Simulation summary

La3Ni4Sn4 [Immm] | GGA-PBE | unit-cell volume (22 atoms) 503.1 Å³
zinc-blende cobalt(II) oxide | r²SCAN | unit-cell volume (Z = 4) 91.20 Å³